Nb2W [I4/mmm]
functional: PBEsol+DMFT
linear specific heat coefficient γ: 7.650 mJ/(mol K²)